First-principles data

K2Ni3F8 (potassium nickel fluoride) [C2/m] by r2SCAN+U => root-mean-square displacement of K along one axis at 0 K 0.059 Å, root-mean-square displacement of Ni along one axis at 0 K 0.043 Å, root-mean-square displacement of F along one axis at 0 K 0.063 Å
Bi2Ge2O7 [C2/m], (110) slab, 5.7 Å film by HSE06 hybrid DFT => surface EA 3.35 eV
intermetallic Nd5CuBi3 [P63/mcm] by r2SCAN+rVV10 => electric field gradient V_zz at Cu -2.14 ×10²¹ V/m², EFG asymmetry parameter η at the Cu site 0.00, magnitude of the Cu quadrupole coupling constant 11.4 MHz, highest-frequency Cu NQR line 5.70 MHz, electric field gradient V_zz at Bi 9.79 ×10²¹ V/m², EFG asymmetry parameter η at the Bi site 1
ZnH4C4O4 [C2] by r2SCAN meta-GGA => electron–LO-phonon coupling constant α_e 4.93, binding energy of the electron polaron 238 meV, valence-band Fröhlich constant 5.66, average longitudinal optical (LO) phonon energy 45 meV
H4GeNCl3 [R3], at 0.5 GPa by MACE-MPA-0+D3(BJ) (machine-learned potential) (remark: without LO-TO splitting) => ω_max(Γ) 3271 cm^-1
RuRhZnGe (ruthenium rhodium zinc germanide) [F-43m] by r2SCAN meta-GGA => average volume of ruthenium atoms by Bader partitioning 15.6 Å^3, average volume of rhodium atoms by Bader partitioning 15.5 Å^3, average volume of zinc atoms by Bader partitioning 9.9 Å^3, average volume of germanium atoms by Bader partitioning 12.2 Å^3
Sc4SeS2 [R-3m], (10-17) slab by r2SCAN meta-GGA (remark: on (10−17), with the saddle 0.35 eV below the gas) => activation barrier E_a for dissociative adsorption of NH3(g) calculated with the r2SCAN functional 0.00 eV
ordered LaRh2Ga1.5Al0.5 [P-4m2] by r2SCAN meta-GGA => single-crystal elastic constant C11 175 GPa, single-crystal elastic constant C12 92.0 GPa, single-crystal elastic constant C13 103 GPa, single-crystal elastic constant C33 174 GPa, single-crystal elastic constant C44 31.3 GPa, single-crystal elastic constant C66 33.9 GPa
Tl2CaPtO6 [P21/c] by r2SCAN meta-GGA => energy above hull (E_hull) 40 meV atom⁻¹, cohesion energy 4.18 eV/atom, ρ_calc 9.45 g/cm3, DFT+SOC formation energy -1.268 eV/atom
Ca3Ni2As4 [C2/m] by r2SCAN meta-GGA => Ni–As nearest-neighbor distance 2.23 Å, Ca–Ni nearest-neighbor distance 3.00 Å, Ca–As nearest-neighbor distance 3.03 Å
intermetallic TiTaRuAl3 [Amm2] by HSE06 hybrid DFT => density of states within about 0.2 eV of the Fermi energy 0.462 states/eV per atom
MgHf2Pt2 [P4/mbm] by r2SCAN meta-GGA => electronic DOS at the Fermi energy 0.63 per eV per atom
Ca2Os2O7 [Fd-3m] by r2SCAN meta-GGA => heat of formation -2.01 eV/atom
NaAcS2 (sodium actinium sulfide) [I41/amd], at 300 K by r2SCAN+rVV10 => wavenumber below which vibrational modes carry 50% of the heat current 30 cm^-1, wavenumber below which vibrational modes carry 90% of the heat current 129 cm^-1
intermetallic AcNiZn2 [Cmcm] by r2SCAN meta-GGA => average volume of actinium atoms by Bader partitioning 26.4 Å^3, average volume of nickel atoms by Bader partitioning 16.5 Å^3, average volume of zinc atoms by Bader partitioning 18.5 Å^3
ZnO2 (zinc oxide) [Pa-3], F at the O position, in equilibrium with the phases into which the crystal would decompose by r2SCAN with HSE06 band edges (remark: further charges may be stable) => charge-state 0 formation energy (E_F at the VB maximum) 0.66 eV, charge-state -1 formation energy (E_F at the VB maximum) 1.87 eV
As2Te5 [C2/m], electrons by r2SCAN+SOC (remark: The undoped crystal's own electrons and holes change the coefficient by 10 μV/K or more up to 10²⁰ per cm³ at 300 K, up to 10²⁰ at 600 K and up to 10²⁰ at 900 K, and the second set's often at heavier doping and lower temperature too. Those values, of which some even have their sign reversed, hang on the overlap, and on giving electrons and holes the same relaxation time. r2SCAN can close a real gap. HSE06 gives these bands no gap) => maximum power factor divided by relaxation time at room temperature 9.7 ×10¹⁰ W/(m K² s), maximum power factor divided by relaxation time at 600 K 25 ×10¹⁰ W/(m K² s), maximum power factor divided by relaxation time at 900 K 46 ×10¹⁰ W/(m K² s)
amorphous Al2O3-CaO (33.3 mol% Al2O3, balance CaO) by r2SCAN+rVV10 (remark: a learned potential made the glass) => volumetric mass density 2.982 g/cm3, Young's modulus of elasticity 89.987 GPa, ⟨CN_cation⟩ 5.015, mean bond length ⟨d⟩ 2.128 Å, energy of formation ΔE_f -3.268 eV/atom
intermetallic Cu5Au6Zn [Immm] by r2SCAN meta-GGA => average QTAIM charge of Cu 0.36 e, average QTAIM charge of Au -0.41 e, average QTAIM charge of Zn 0.65 e
MgZr4C2Bi [P-6m2] by r2SCAN meta-GGA => Zr–C nearest-neighbor distance 2.31 Å, Zr–Bi nearest-neighbor distance 3.15 Å, Mg–Zr nearest-neighbor distance 3.34 Å
intermetallic VPd2Ni [P4/mmm] by HSE06 hybrid DFT => heat of formation -0.08 eV/atom
TiTaMo [I4mm] by r2SCAN meta-GGA => heat of formation -0.07 eV/atom
Cmcm SrSn(001) on I4/mmm Bi2O2Se(101), fit 2 by r2SCAN+rVV10 => minimum distance across the interface d_min 2.05 Å, interface dipole (ID) 0.330 eV
intermetallic Y5PdIn4 [P4/mmm] by r2SCAN meta-GGA => Y–Pd nearest-neighbor distance 3.02 Å, Y–In nearest-neighbor distance 3.28 Å